r²SCAN+U run on Ra4CaU3O12 (space group #12) finished: net magnetic moment = 0.00 μB per formula unit
r²SCAN run on ZnCoS2 (space group #122) finished: net magnetic moment = 0.00 μB per formula unit
r²SCAN+rVV10 run on ZrSF (space group #59) finished: net magnetic moment = 0.00 μB per formula unit
GGA-PBE run on PbVNSb (space group P3m1) (remark: another spin order may be lower) finished: net magnetic moment = 1.24 μB per formula unit
r²SCAN run on LuPtGa (space group P-62m) finished: net magnetic moment = 0.00 μB per formula unit
r²SCAN run on Hf2TcIn (space group #225) finished: net magnetic moment = 0.00 μB per formula unit
revTPSS run on Mn5Co4Ni (space group #123) (remark: another spin order may be lower) finished: net magnetic moment = 20.96 μB per formula unit
SCAN run on CuGe3Si (space group #164) finished: net magnetic moment = 0.00 μB per formula unit
r²SCAN+U run on Ca8Ni15SiO24(O2)8 (space group #6) (remark: the magnetic order is undecided) finished: net magnetic moment = 2.00 μB per formula unit
HSE06 run on Sr2TiO4 (space group #55) finished: net magnetic moment = 0.00 μB per formula unit
r²SCAN run on Bi2FeRuO6 (space group #146) (remark: another spin order may be lower) finished: net magnetic moment = 4.87 μB per formula unit
r²SCAN run on Ba5Mg (space group #65) finished: net magnetic moment = 0.00 μB per formula unit
r²SCAN run on Mn2GaAlSi2 (space group #99) finished: net magnetic moment = 0.00 μB per formula unit
r²SCAN+D4 run on I6BrCl (space group #1) finished: net magnetic moment = 0.00 μB per formula unit
GGA-PBE run on LaIrGa (space group #129) finished: net magnetic moment = 0.00 μB per formula unit
r²SCAN run on In2MnZr2S6 (space group #12) (remark: not the ground state) finished: net magnetic moment = 5.00 μB per formula unit
r²SCAN run on LuCoC2 (space group #38) finished: net magnetic moment = 0.00 μB per formula unit
r²SCAN run on cubic ZnIn2S4 (space group #227) finished: net magnetic moment = 0.00 μB per formula unit
r²SCAN run on Li3CrMnP2 (space group #25) finished: net magnetic moment = 0.00 μB per formula unit
r²SCAN+rVV10 run on La2SiN2S2 (space group Pmmn) finished: net magnetic moment = 0.00 μB per formula unit
rVV10 run on MoMnRuZn (space group F-43m) (remark: another spin order may be lower) finished: net magnetic moment = 0.85 μB per formula unit
LDA run on TiMoS3Te (space group #156) finished: net magnetic moment = 0.00 μB per formula unit
HSEsol run on Ag16Ga8Al8OSe31 (space group #1) finished: net magnetic moment = 0.00 μB per formula unit
r²SCAN run on Sr2AlSiO6 (space group #225) finished: net magnetic moment = 0.00 μB per formula unit
r²SCAN run on Hf2Mn3Fe (space group #166) (remark: other calculations of this phase find no net moment) finished: net magnetic moment = 5.64 μB per formula unit
r²SCAN run on Rb2GeBr4 (space group P42/m) finished: net magnetic moment = 0.00 μB per formula unit
GGA-PBE run on Mn3Co5 (space group #229) (remark: another spin order may be lower) finished: net magnetic moment = 17.04 μB per formula unit
r²SCAN run on BaNb(PO4)2 (space group C2/m) finished: net magnetic moment = 0.00 μB per formula unit
r²SCAN run on Ca7B2 (space group #157) (remark: the magnetic order is undecided) finished: net magnetic moment = 0.17 μB per formula unit
r²SCAN run on CsV3Pb4Bi (space group #191) finished: net magnetic moment = 0.00 μB per formula unit
GGA-PBE run on CrBiO4 (space group #63) (remark: other calculations of this phase find no net moment) finished: net magnetic moment = 1.00 μB per formula unit
r²SCAN run on Zr2Co2Au (space group #71) (remark: another spin order may be lower) finished: net magnetic moment = 0.76 μB per formula unit